rhombohedral potassium lanthanum sulfide (KLaS2) (R-3m, no. 166) (+3% biaxial strain parallel to (0001)) was studied in PET-OMAD-S (machine-learned potential), where its softest optical mode frequency at q = 0 (negative if unstable) equals 79.96 cm^-1, its lattice thermal conductivity at 300 K, averaged over x, y and z equals 1.395 W/m·K, its lattice contribution to the thermal conductivity normal to the c axis at 300 K equals 1.482 W/m·K, its lattice thermal conductivity κ_L along c at 300 K equals 1.220 W/m·K and its average lattice thermal conductivity of the isotopically pure crystal at 300 K equals 1.397 W/m·K.

Within DFT-r2SCAN, tetragonal tungsten tantalum niobium carbide (WTaNb2C4) (P4/mmm, no. 123) is found to have a softest optical mode frequency at q = 0 (negative if unstable) of 117.1 cm^-1.

Within PET-OMAD-S (machine-learned potential), cubic Li-Mg-Ag-Sn compound LiMgAgSn (F-43m, no. 216) is found to have a softest optical mode frequency at q = 0 (negative if unstable) of 111.9 cm^-1.

Within PET-MAD-S 1.6 (machine-learned potential), trigonal hafnium molybdenum carbide (HfMoC) (P3m1, no. 156) is found to have a softest optical mode frequency at q = 0 (negative if unstable) of 116.1 cm^-1.

orthorhombic tungsten titanium carbide (WTiC) (Cmmm, no. 65) was studied in DFT-PBEsol, where its softest optical mode frequency at q = 0 (negative if unstable) equals -71.61 cm^-1.

Within SevenNet-0 (machine-learned potential), TaPbSe2 (P-6m2) is found to have a softest optical mode frequency at q = 0 (negative if unstable) of 17.57 cm^-1.

NaAs3 (R-3m) was studied in PET-MAD-S 1.6 (machine-learned potential), where its softest optical mode frequency at q = 0 (negative if unstable) equals -60.66 cm^-1.

2H-CrSe2 (-1% biaxial strain parallel to (0001)) was studied in rev-vdW-DF2, where its softest optical mode frequency at q = 0 (negative if unstable) equals 28.66 cm^-1.